{"compound": "NpEuBa2O6", "space_group": "#14", "method": "hybrid DFT (HSE06)", "computed least direct gap [eV]": 1.37}
{"compound": "FeNi(100) on a cuprous oxide (110) substrate", "method": "r²SCAN+rVV10", "shortest distance across [Å]": 1.93, "interface dipole [eV]": -0.19}